Computed values

r2SCAN meta-GGA predicts that La3Co7Zn2 (R-3m, #166) has an E_hull of 108 meV per atom, a cohesive energy (E_coh) of 4.01 eV atom⁻¹, a DOS(E_F) of 0.61 per eV per atom, a bare electronic specific heat coefficient γ of 17.4 mJ/(mol K²) and a ρ_calc of 8.08 g/cm³.
r2SCAN meta-GGA predicts that Ce2AgO2S2 (P-3m1, #164) has an E_hull of 78 meV per atom, a cohesive energy (E_coh) of 5.66 eV atom⁻¹, a DOS(E_F) of 0.68 per eV per atom, a bare electronic specific heat coefficient γ of 11.20 mJ/(mol K²) and a ρ_calc of 5.34 g/cm³.
r2SCAN meta-GGA predicts that La4Ga3 (R-3m, #166) has an E_hull of 111 meV per atom, a cohesive energy (E_coh) of 3.97 eV atom⁻¹, a DOS(E_F) of 1.13 per eV per atom, a bare electronic specific heat coefficient γ of 18.62 mJ/(mol K²) and a ρ_calc of 6.13 g/cm³.
r2SCAN+rVV10 gives Ca3Ir (Cmcm) an E_hull of 19 meV per atom, a cohesive energy (E_coh) of 3.83 eV atom⁻¹, a DOS(E_F) of 0.55 per eV per atom, a bare electronic specific heat coefficient γ of 5.20 mJ/(mol K²), a ρ_calc of 4.51 g/cm³ and a spin-orbit-corrected formation energy per atom of -0.244 eV atom⁻¹.
r2SCAN meta-GGA predicts that SrCa5Ag6 (P2/m, #10) has an E_hull of 41 meV per atom, a cohesive energy (E_coh) of 2.72 eV atom⁻¹, a DOS(E_F) of 0.81 per eV per atom, a bare electronic specific heat coefficient γ of 22.9 mJ/(mol K²) and a ρ_calc of 5.02 g/cm³.
r2SCAN meta-GGA predicts that MgPd6Cu5 (Immm) has an E_hull of 0.0 meV per atom, a cohesive energy (E_coh) of 4.07 eV atom⁻¹, a DOS(E_F) of 0.25 per eV per atom, a bare electronic specific heat coefficient γ of 7.0 mJ/(mol K²) and a ρ_calc of 10.03 g/cm³.
r2SCAN meta-GGA predicts that V4Rh3Pt2 (C2/m, #12) has an E_hull of 57 meV per atom, a cohesive energy (E_coh) of 5.64 eV atom⁻¹, a DOS(E_F) of 0.78 per eV per atom, a bare electronic specific heat coefficient γ of 16.47 mJ/(mol K²), a ρ_calc of 11.97 g/cm³ and a spin-orbit-corrected formation energy per atom of -0.485 eV atom⁻¹.
r2SCAN+rVV10 predicts that Pt2Te2Se (R-3m, #166) has an E_hull of 23 meV per atom, a cohesive energy (E_coh) of 4.39 eV atom⁻¹, a DOS(E_F) of 0.27 per eV per atom, a bare electronic specific heat coefficient γ of 3.15 mJ/(mol K²), a ρ_calc of 10.55 g/cm³ and a spin-orbit-corrected formation energy per atom of -0.373 eV atom⁻¹.
r2SCAN meta-GGA gives Pd5TlTe (P4/mmm, #123) an E_hull of 0.0 meV per atom, a cohesive energy (E_coh) of 3.84 eV atom⁻¹, a DOS(E_F) of 0.38 per eV per atom, a bare electronic specific heat coefficient γ of 6.37 mJ/(mol K²), a ρ_calc of 11.47 g/cm³ and a spin-orbit-corrected formation energy per atom of -0.287 eV atom⁻¹.
r2SCAN meta-GGA predicts that NbMnP (Pnma, #62) has an E_hull of 0.0 meV per atom, a cohesive energy (E_coh) of 5.21 eV atom⁻¹, a DOS(E_F) of 0.51 per eV per atom, a bare electronic specific heat coefficient γ of 3.60 mJ/(mol K²) and a ρ_calc of 7.34 g/cm³.
r2SCAN meta-GGA predicts that Ti3CrNi12 (P4/mmm) has an E_hull of 23 meV per atom, a cohesive energy (E_coh) of 4.91 eV atom⁻¹, a DOS(E_F) of 0.57 per eV per atom, a bare electronic specific heat coefficient γ of 21.3 mJ/(mol K²) and a ρ_calc of 8.26 g/cm³.
r2SCAN+rVV10 predicts that MnCrSe4 (C2/m, #12) has an E_hull of 3 meV per atom, a cohesive energy (E_coh) of 3.69 eV atom⁻¹, a DOS(E_F) of 0.32 per eV per atom, a bare electronic specific heat coefficient γ of 4.50 mJ/(mol K²) and a ρ_calc of 5.69 g/cm³.
r2SCAN meta-GGA predicts that Y2Co2Al (C2/c) has an E_hull of 16 meV per atom, a cohesive energy (E_coh) of 4.52 eV atom⁻¹, a DOS(E_F) of 0.71 per eV per atom, a bare electronic specific heat coefficient γ of 8.30 mJ/(mol K²) and a ρ_calc of 5.71 g/cm³.
r2SCAN meta-GGA predicts that Ca2In5Sn5 (P-1, #2) has an E_hull of 82 meV per atom, a cohesive energy (E_coh) of 2.92 eV atom⁻¹, a DOS(E_F) of 0.44 per eV per atom, a bare electronic specific heat coefficient γ of 12.4 mJ/(mol K²), a ρ_calc of 6.27 g/cm³ and a spin-orbit-corrected formation energy per atom of -0.217 eV atom⁻¹.
r2SCAN meta-GGA predicts that UB2C (R-3m, #166) has an E_hull of 1 meV per atom, a cohesive energy (E_coh) of 6.86 eV atom⁻¹, a DOS(E_F) of 0.27 per eV per atom, a bare electronic specific heat coefficient γ of 2.60 mJ/(mol K²), a ρ_calc of 9.98 g/cm³ and a spin-orbit-corrected formation energy per atom of -0.500 eV atom⁻¹. In the lab, UB2C (R-3m) shows a Sommerfeld coefficient of 35 mJ/(mol K²) (β, rhombohedral, polycrystal, C/T at 1.12 K, not extrapolated; about 10% UBC impurity, PPMS calorimetry).
r2SCAN meta-GGA predicts that TaCoRu2 (P4/mmm, #123) has an E_hull of 98 meV per atom, a cohesive energy (E_coh) of 6.49 eV atom⁻¹, a DOS(E_F) of 0.92 per eV per atom, a bare electronic specific heat coefficient γ of 8.64 mJ/(mol K²), a ρ_calc of 13.3 g/cm³ and a spin-orbit-corrected formation energy per atom of -0.173 eV atom⁻¹.
r2SCAN meta-GGA predicts that Ag8InGa2 (C2/m, #12) has an E_hull of 21 meV per atom, a cohesive energy (E_coh) of 2.83 eV atom⁻¹, a DOS(E_F) of 0.27 per eV per atom, a bare electronic specific heat coefficient γ of 7.0 mJ/(mol K²) and a ρ_calc of 9.68 g/cm³.
r2SCAN meta-GGA gives Mg6PdCu (I4/mmm) an E_hull of 41 meV per atom, a cohesive energy (E_coh) of 2.49 eV atom⁻¹, a DOS(E_F) of 0.28 per eV per atom, a bare electronic specific heat coefficient γ of 5.36 mJ/(mol K²) and a ρ_calc of 3.49 g/cm³.
r2SCAN meta-GGA gives Ti4MnIr3 (I4/mmm) an E_hull of 42 meV per atom, a cohesive energy (E_coh) of 6.20 eV atom⁻¹, a DOS(E_F) of 0.73 per eV per atom, a bare electronic specific heat coefficient γ of 13.76 mJ/(mol K²), a ρ_calc of 11.85 g/cm³ and a spin-orbit-corrected formation energy per atom of -0.776 eV atom⁻¹.
r2SCAN+rVV10 predicts that Cs2IBr8 (P-1, #2) has an E_hull of 58 meV per atom, a cohesive energy (E_coh) of 2.12 eV atom⁻¹, a DOS(E_F) of 0.11 per eV per atom, a bare electronic specific heat coefficient γ of 3.0 mJ/(mol K²), a ρ_calc of 4.06 g/cm³ and a spin-orbit-corrected formation energy per atom of -0.774 eV atom⁻¹.
r2SCAN meta-GGA predicts that Zr2TiNi3PdAs4 (Pm, #6) has an E_hull of 56 meV per atom, a cohesive energy (E_coh) of 4.95 eV atom⁻¹, a DOS(E_F) of 0.21 per eV per atom, a bare electronic specific heat coefficient γ of 5.5 mJ/(mol K²) and a ρ_calc of 7.60 g/cm³.
r2SCAN meta-GGA gives Ba6PdPt (P-31c, #163) an E_hull of 20 meV per atom, a cohesive energy (E_coh) of 3.20 eV atom⁻¹, a DOS(E_F) of 0.74 per eV per atom, a bare electronic specific heat coefficient γ of 13.92 mJ/(mol K²), a ρ_calc of 4.66 g/cm³ and a spin-orbit-corrected formation energy per atom of -0.428 eV atom⁻¹.
r2SCAN meta-GGA predicts that Sr2CaNi9 (R-3m, #166) has an E_hull of 62 meV per atom, a cohesive energy (E_coh) of 3.96 eV atom⁻¹, a DOS(E_F) of 0.70 per eV per atom, a bare electronic specific heat coefficient γ of 19.8 mJ/(mol K²) and a ρ_calc of 6.86 g/cm³.
r2SCAN meta-GGA predicts that TaRhB2 (Pnma, #62) has an E_hull of 113 meV per atom, a cohesive energy (E_coh) of 7.00 eV atom⁻¹, a DOS(E_F) of 0.46 per eV per atom, a bare electronic specific heat coefficient γ of 4.40 mJ/(mol K²), a ρ_calc of 11.93 g/cm³ and a spin-orbit-corrected formation energy per atom of -0.555 eV atom⁻¹.